| Compound | Space group | Theory | Strongest infrared line [cm-1] | Strongest infrared line's intensity [km/mol] | Total infrared intensity [km/mol] | Highest polar longitudinal frequency [cm-1] |
|---|---|---|---|---|---|---|
| Bi2ZnB2O7 | Pba2 | DFT (r2SCAN) | 896 | 1185 | 11743 | 1421 |